CoNi3Cu2 (P2/m) / DFT-r2SCAN / cell volume (6 atoms) 65.16 Å³
intermetallic W2IrRu (P4/mmm) / DFT-PBEsol / cell volume (Z = 1) 58.67 Å³